Calculations on rhombohedral MnCu8Zn6 [R-3] with r²SCAN yield a magnetic moment per atom of 0.29 μ_B/atom.